First-principles data

Calculations on Zr$_6$SnBi (#200) with r2SCAN yield a cell volume per atom of 22.7 Å³ per atom.
Calculations on Sc3InN4 (Pm-3m) (-2% uniaxial strain along [111]) with mTASK yield a computed energy band gap of 1.28 eV.
Calculations on Sc$_4$In$_3$Si (#25) with r2SCAN yield a wavelength of the reflectance dip of 660 nm and a dip reflectivity R$_{dip}$ of 43 %.
With r2SCAN, we obtain for ZrPtCu$_4$ (#216) a maximum phonon energy of 43 meV.